Calculated properties

| compound | space group | theory | remark | result |
|---|---|---|---|---|
| Gd₂OSe₂ | Pnma | r²SCAN | - | maximum phonon frequency 482 cm^-1; highest zone-centre LO frequency 482 cm^-1; average phonon frequency 178 cm^-1; equivalent Debye temperature for the first phonon frequency moment 341 K; width of the largest phonon bandgap 104 cm^-1; zero-point energy (ZPE) 33.1 meV per atom |
| SrNiF₅ | C2/c | r2SCAN+U | - | energy above the ground-state hull 31 meV per atom; ρ 3.77 g/cc |
| Zn₀.₆₈In₀.₁₄Ga₀.₀₉Sn₀.₀₉Ox glass | - | r²SCAN | a learned potential made the glass | dielectric constant κ (static) 13.288 |
| Tl₃SmHo₂S₆ | C2/m | r2SCAN+rVV10 | - | effective electron mass along c* 0.84 m0; conduction-band effective mass along b 1.2 m0; electron m* (∥ a) 1.2 m0 |